At the r2SCAN+rVV10 level, monoclinic La₆As₃Se₂S (space group C2/m) shows a Vzz at the Se nucleus of -1.49 ×10²¹ V/m², an EFG asymmetry parameter η at the Se site of 0.29, a Vzz at the S nucleus of -0.59 ×10²¹ V/m², an EFG asymmetry parameter η at the S site of 0.42, an abs(CQ) for S of 0.983 MHz and a highest pure quadrupole resonance frequency of sulfur of 0.506 MHz.
At the r2SCAN+U+rVV10 level, cubic Rb₂MnInBr₆ (space group Fm3̄m) shows a Vzz at the Rb nucleus of 0.45 ×10²¹ V/m², an EFG asymmetry parameter η at the Rb site of 0.00, an abs(CQ) for Rb of 1.45 MHz, a highest pure quadrupole resonance frequency of rubidium of 0.723 MHz, a Vzz at the In nucleus of -0.79 ×10²¹ V/m² and an EFG asymmetry parameter η at the In site of 0.00.
At the r²SCAN level, SrGaGe (space group P63/mmc) shows a Vzz at the Ga nucleus of 1.92 ×10²¹ V/m², an EFG asymmetry parameter η at the Ga site of 0.00, an abs(CQ) for Ga of 7.95 MHz, a highest pure quadrupole resonance frequency of gallium of 3.97 MHz, a Vzz at the Ge nucleus of -2.68 ×10²¹ V/m² and an EFG asymmetry parameter η at the Ge site of 0.00.
At the r²SCAN level, tetragonal YNiZnGa₂ (space group I4̄m2) shows a Vzz at the Y nucleus of 1.36 ×10²¹ V/m², an EFG asymmetry parameter η at the Y site of 0.00, a Vzz at the Ni nucleus of -0.80 ×10²¹ V/m², an EFG asymmetry parameter η at the Ni site of 0.00, an abs(CQ) for Ni of 3.13 MHz and a highest pure quadrupole resonance frequency of nickel of 1.57 MHz.